First-principles data

GaSrSb (No. 156)
functional: BEEF-vdW
unit cell volume: 92.92 Å³
number of atoms in the cell: 3
volume per atom: 30.97 Å³

MgLaLuSiO6 (R3)
functional: DFT (PBEsol)
unit cell volume (hexagonal axes, Z = 3): 318.5 Å³
volume per atom: 10.62 Å³

Ir2OsFeMn (No. 107)
functional: DFT (r2SCAN)
unit-cell volume (10 atoms): 135.3 Å³

Cd2BeTe3 (No. 156)
functional: rev-vdW-DF2
unit cell volume (6 atoms): 185.5 Å³